Computed values

PBEsol+DMFT gives a Nb4HfN5(100) slab (I4/m, No. 87) (3.5 Å film) a γ of 7.62 mJ/(mol K²). DFT (r2SCAN) predicts that La5Ni6In11 (Cmmm) has a phonon entropy Sph(50 K) of 130 J/(mol K), a phonon entropy Sph(100 K) of 370 J/(mol K), a phonon entropy Sph(200 K) of 704 J/(mol K), a phonon entropy Sph(298 K) of 913 J/(mol K), a phonon entropy Sph(600 K) of 1291 J/(mol K) and a phonon entropy Sph(1000 K) of 1571 J/(mol K). DFT (r2SCAN) gives RhCo5 (Cmmm, No. 65) an E above hull of 17 meV per atom, a cohesive energy per atom of 4.84 eV atom⁻¹, a total density of states (TDOS) at EF of 0.76 per eV per atom, a band value of the electronic specific heat coefficient of 10.68 mJ/(mol K²) and a density of 9.56 g/cm3. PBEsol+DMFT gives GaNi4Sc (F-43m, No. 216) a γ of 13.524 mJ/(mol K²). DFT (r2SCAN) gives SnCuGd3S7 (P6_3, No. 173) a CV at 50 K of 86 J/(mol K), a CV at 100 K of 174 J/(mol K), a CV at 200 K of 251 J/(mol K), a CV at 298 K of 275 J/(mol K), a CV at 600 K of 293 J/(mol K) and a CV at 1000 K of 296 J/(mol K). DFT (r2SCAN) predicts that Mn3FeP2 (Pmc21) has an E above hull of 24 meV per atom, a cohesive energy per atom of 4.04 eV atom⁻¹, a total density of states (TDOS) at EF of 0.40 per eV per atom, a band value of the electronic specific heat coefficient of 5.58 mJ/(mol K²) and a density of 6.45 g/cm3. DFT (r2SCAN) gives glassy tungsten-molybdenum-iron-silicon (37 at.% W, 26 at.% Mo, 20 at.% Fe and 17 at.% Si) (remark: a learned potential made the glass; some cells are partly ordered) a phonon entropy Sph (T = 300 K) of 3.88 k_B per atom and a zero-point energy (ZPE) of 34.8 meV per atom. DFT (r2SCAN) predicts that Ti4TaC4 (I4/m) has an E above hull of 55 meV per atom, a cohesive energy per atom of 7.25 eV atom⁻¹, a total density of states (TDOS) at EF of 0.43 per eV per atom, a band value of the electronic specific heat coefficient of 9.00 mJ/(mol K²), a density of 6.78 g/cm3 and a ΔHf (incl. SOC) of -0.895 eV atom⁻¹. r2SCAN, harmonic gives Ti2Sc2O7 (C2/m, No. 12) a phonon entropy at 298 K calculated with r2SCAN of 192 J/(mol K), an ω_max(Γ) (r2SCAN, no LO-TO splitting) of 886 cm-1, a r2SCAN imaginary soft-mode frequency (most negative value, 0 if none) of 0 cm-1, a lowest zone-centre optical mode frequency calculated with r2SCAN (negative if imaginary) of 103 cm-1, a phonon DOS centroid (r2SCAN) of 387 cm-1 and a zero-point vibrational energy (ZPVE) from the r2SCAN meta-GGA of 72.0 meV per atom. DFT (r2SCAN) gives AgBa6As (P-31c, No. 163) an E above hull of 55 meV per atom, a cohesive energy per atom of 2.68 eV atom⁻¹, a total density of states (TDOS) at EF of 0.60 per eV per atom, a band value of the electronic specific heat coefficient of 11.36 mJ/(mol K²) and a density of 3.75 g/cm3. Experiment gives AlN (P63mc) a standard entropy of 20.17 J/(mol K) (298.15 K). DFT-PBEsol predicts that aluminum nitride (AlN) has an entropy at 298.15 K of 20.90 J/(mol K). DFT (r2SCAN) gives Zn2Au5Pd5 (C2/m, No. 12) an E above hull of 38 meV per atom, a cohesive energy per atom of 3.64 eV atom⁻¹, a total density of states (TDOS) at EF of 0.30 per eV per atom, a band value of the electronic specific heat coefficient of 8.5 mJ/(mol K²), a density of 14.52 g/cm3 and a ΔHf (incl. SOC) of -0.266 eV atom⁻¹. r2SCAN+U predicts that MoBa2O4 (Immm, No. 71) has an E above hull of 14 meV per atom, a total density of states (TDOS) at EF of 0.11 per eV per atom, a band value of the electronic specific heat coefficient of 1.82 mJ/(mol K²) and a density of 6.52 g/cm3. DFT (r2SCAN) gives CuBO2 (I-42d, No. 122) a phonon entropy Sph(50 K) of 5.2 J/(mol K), a phonon entropy Sph(100 K) of 18.4 J/(mol K), a phonon entropy Sph(200 K) of 42.8 J/(mol K), a phonon entropy Sph(298 K) of 64.8 J/(mol K), a phonon entropy Sph(600 K) of 117.6 J/(mol K) and a phonon entropy Sph(1000 K) of 164.0 J/(mol K). DFT (r2SCAN) gives LaIrZn2Al (Imm2) an E above hull of 106 meV per atom, a cohesive energy per atom of 4.08 eV atom⁻¹, a total density of states (TDOS) at EF of 0.51 per eV per atom, a band value of the electronic specific heat coefficient of 6.05 mJ/(mol K²), a density of 8.41 g/cm3 and a ΔHf (incl. SOC) of -0.556 eV atom⁻¹. DFT (r2SCAN) predicts that Zn9ZrMg2 (R-3m, No. 166) has an E above hull of 47 meV per atom, a cohesive energy per atom of 2.03 eV atom⁻¹, a total density of states (TDOS) at EF of 0.40 per eV per atom, a band value of the electronic specific heat coefficient of 11.3 mJ/(mol K²) and a density of 6.43 g/cm3.